Calculated properties

PBEsol gives Ir1 Rh3 Sn2 Ti2 (space group C222) a unit-cell volume of 245.2 Å³ and a number of atoms in the cell of 16.

MACE-MPA-0 (machine-learned potential) gives Co1 Sn1 Y1 (space group Pnma) a volume of the conventional unit cell (Z = 4) of 244.5 Å³.

PET-OMat-S (machine-learned potential) gives Ir4 Ni1 Pt3 Rh6 (space group P1) a unit cell volume (Z = 1) of 200.2 Å³.

r2SCAN+rVV10 gives Hf2 Lu1 Ru3 Si3 (space group Ima2) a unit cell volume of 565.2 Å³ and a number of formula units Z of 4.

r2SCAN predicts that ordered W0.375Mo0.625 (space group P4mm) has a conventional cell volume of 125.9 Å³ and a number of atoms in the cell of 8.

PBEsol gives Ba2 K5 Sb3 (space group I4/mmm) a unit-cell volume of 857.5 Å³ and a number of formula units Z of 2.

r2SCAN+rVV10 gives H2 In1 Rh2 (space group I4/mmm) a volume of the unit cell of 105.0 Å³ and a number of atoms in the cell of 10.

PBEsol predicts that Ag1 H5 Rb4 (space group R-3m) has a unit cell volume (hexagonal axes) of 625.8 Å³ and a number of formula units Z of 3.